| Compound | Symmetry | System | Method | Remark | Result |
|---|---|---|---|---|---|
| GaY4TeS2 | P2/m, No. 10 | - | r2SCAN meta-GGA | - | stiffness coefficient c44 60.3 GPa; stiffness coefficient c55 56.6 GPa; stiffness coefficient c66 47.6 GPa; stiffness coefficient c15 -15.3 GPa; stiffness coefficient c25 23.4 GPa; stiffness coefficient c35 9.3 GPa |
| ordered Mg0.5Hg0.5SnAs2 | I-4, No. 82 | - | MACE-MPA-0 (machine-learned potential) | without LO-TO splitting | highest optical phonon frequency at Γ 275 1/cm |
| ordered Rb0.5Na0.5Au2P | I-4, No. 82 | - | DFT-LDA | - | mean atomic volume 28.2 Å³/atom |
| AgCs | Fm-3m, No. 225 | - | r2SCAN meta-GGA | - | bulk modulus K 6 GPa |
| SnKRbSe3 | P-1, No. 2 | - | HSE06 hybrid DFT | - | calculated smallest valence-to-conduction band separation at the same k-point 2.64 eV; calculated energy gap including spin-orbit interaction 2.58 eV; calculated minimum direct band gap with spin-orbit coupling 2.58 eV |
| ReNbSi2 | Pbam, No. 55 | - | r2SCAN meta-GGA | - | E_f -0.43 eV atom⁻¹ |
| Fe3Mg2Ge | P63/mmc, No. 194 | - | r2SCAN meta-GGA | - | DOS at EF 0.49 per eV per atom |
| CsSeCN | Pnma | - | r²SCAN and r²SCAN+rVV10 | - | electronic dielectric constant 2.95; ionic contribution to the dielectric constant 2.17; refractive index 1.72; Δn 0.165; below-bandgap Fresnel reflectance 0.070; electronic polarizability volume 10.2 Å³ per formula unit |
| C20H20CdN2O8 | P-1, No. 2 | - | r²SCAN+rVV10 | - | stiffness coefficient c24 -0.2 GPa; stiffness coefficient c25 -0.2 GPa; stiffness coefficient c26 -1.7 GPa; stiffness coefficient c34 22.3 GPa; stiffness coefficient c35 -9.8 GPa; stiffness coefficient c36 -5.7 GPa |
| InCu2BSe4 | I-4, No. 82 | Si_B | r²SCAN with HSE06 band edges | - | charge-state transition level (0/+1) referenced to the VBM 1.70 eV; donor ionization energy (0/+1) 0.01 eV |
| Ti2NbC3 | P-3m1, No. 164 | (10-10) facet, 10.7 Å film | HSE06 hybrid DFT | - | density of states within about 0.2 eV of the Fermi energy 0.172 states/eV per atom |
| RuFeScSi2 | I-4m2, No. 119 | - | r2SCAN meta-GGA | - | spectral reflectance R(λ) at 450 nm 48 %; spectral reflectance R(λ) at 550 nm 52 %; spectral reflectance R(λ) at 633 nm 53 %; spectral reflectance R(λ) at 650 nm 54 % |
| SrPd2Ge | Pmmn | - | r2SCAN meta-GGA | - | Vzz(Sr) -7.26 ×10²¹ V/m²; Sr quadrupolar asymmetry parameter ηQ 0.02; Sr NQCC (absolute value) 53.6 MHz; position of the highest-frequency peak in the strontium NQR spectrum 8.93 MHz; Vzz(Pd) 11.5 ×10²¹ V/m²; Pd quadrupolar asymmetry parameter ηQ 0.08 |
| SnMgTeO6 | P321, No. 150 | - | r2SCAN meta-GGA | - | u_rms of O along c at 298 K 0.077 angstrom; u_rms,⊥c(O, 298 K) 0.072 angstrom |
| Al0.754Ga0.246P | F-43m, No. 216 | randomly mixed alloy | HSE06 hybrid DFT | - | Ec(k ≈ (0.85, 0, 0)) − E_VBM 2.40 eV |
| Co2LiCl6 | C2/c, No. 15 | - | r²SCAN+U+rVV10 | - | Vzz(Li) 0.02 ×10²¹ V/m²; Vzz(Co) 4.14 ×10²¹ V/m²; Co quadrupolar asymmetry parameter ηQ 0.89; Co NQCC (absolute value) 42.0 MHz; position of the highest-frequency peak in the cobalt NQR spectrum 8.24 MHz |
| InYTeSe | R3m, No. 160 | - | r²SCAN+rVV10 shifted to the HSE06 gap | - | refractive index n (λ → ∞) 3.05; electronic dielectric constant 9.31; index of refraction n for 589 nm light 3.68; birefringence in the long-wavelength limit 0.246; birefringence at 589 nm 0.498; photon energy hν at the 1 per micron onset of direct absorption 2.44 eV |
| MnBiO2F | Cc, No. 9 | - | r²SCAN+rVV10 | - | net magnetic moment μ 0.00 μB per atom |
| Y2GeTe4 | C2/m, No. 12 | - | r²SCAN+rVV10 and r²SCAN | - | frequency of the most intense IR-active phonon 141 1/cm; intensity of the strongest IR band 785 km/mol; total intensity of the IR-active modes 3122 km/mol; wavenumber of the highest-lying longitudinal polar phonon 199 1/cm |
| NdGdS3 | Cmcm | - | r2SCAN meta-GGA | - | electron DOS effective mass 0.34 m₀; Nc at 300 K 5e+18 per cm³; CB1–CB2 separation within the CBM spin channel 0.76 eV; E_CBM(opposite spin) − E_CBM 0.28 eV; hole effective mass 0.71 m₀; mh* (DOS) 0.53 m₀ |
| ordered Mg0.4Hg0.6S0.2Se0.8 | R3m, No. 160 | - | HSE06 hybrid DFT | - | mean atomic volume 27.5 Å³/atom |
| wurtzite indium monoarsenide | - | +0.8% uniaxial strain along [0001] | vdW-DF2 | - | lowest Γ-point phonon frequency excluding acoustic modes (imaginary reported as negative) 39.07 1/cm |
| BaLiCsP2O7 | P21/c, No. 14 | - | r²SCAN shifted to the HSE06 gap | - | refractive index n (λ → ∞) 1.59; electronic dielectric constant 2.51; index of refraction n for 589 nm light 1.60; birefringence in the long-wavelength limit 0.004; birefringence at 589 nm 0.004; Abbe number (νd) 73 |
| CoRuTa | P63/mmc, No. 194 | -1.5% uniaxial strain along [0001] | HSE06 hybrid DFT | - | lowest Γ-point phonon frequency excluding acoustic modes (imaginary reported as negative) 95.16 1/cm |
| Cu6PdRh | P4/mmm, No. 123 | - | DFT-LDA | - | calculated band gap 0.00 eV |
| scheelite-type ZnSrF4 | - | at 300 K | r2SCAN meta-GGA | - | median free path ℓ of the phonons that carry heat 6.3 nm; median heat-carrier speed 2.2 km/s; τ_median of heat-conducting phonons 2.7 ps |
| Co4Ca3Si4 | I-43m, No. 217 | - | r2SCAN meta-GGA | - | wavelength of the dip in reflectivity 430 nm; reflectivity at the dip 38 % |
| NpPdBaO6 | P-31c, No. 163 | - | HSE06 hybrid DFT | - | calculated band gap 2.87 eV |
| P-3m1 ZrS2(0001) on P63mc ZnS(10-10) | - | - | r²SCAN+rVV10 with HSE06 band edges | - | valence band offset (ZrS2 relative to ZnS) -0.557 eV; conduction band offset (ZrS2 relative to ZnS) -2.33 eV |
| RuBiO4 | Pc, No. 7 | at 300 K | r2SCAN meta-GGA | - | lattice thermal conductivity 2.4 W/mK; κ_lat without phonon-isotope scattering 2.4 W/mK; κ_lat (grain size 100 nm) 2.0 W/mK; lattice heat diffusivity 0.92 mm²/s; volumetric heat capacity at constant volume 2.63 MJ/(m³ K); Cv-weighted anharmonic phonon linewidth as % of frequency 3.2 |
| Ca2YRuO6 | P21/c | - | r2SCAN meta-GGA | - | Vzz(Ca) -2.62 ×10²¹ V/m²; Ca quadrupolar asymmetry parameter ηQ 0.53; Ca NQCC (absolute value) 2.58 MHz; position of the highest-frequency peak in the calcium NQR spectrum 0.537 MHz; Vzz(Y) 2.60 ×10²¹ V/m²; Y quadrupolar asymmetry parameter ηQ 0.85 |
| ZnBa2N2 | I4/mmm, No. 139 | - | Boltzmann equation in r²SCAN | - | r2SCAN BTE coherent share of κ_lat at 300 K 6.48 %; r2SCAN Boltzmann-transport lattice thermal conductivity anisotropy (highest/lowest direction) at 300 K 1.23; minimum principal component of κph(300 K) from the BTE at the r²SCAN level 2.65 W/mK; mean relative phonon linewidth at 300 K (r2SCAN) 4.3 %; average κL (r2SCAN, 300 K) 2.86 W/mK |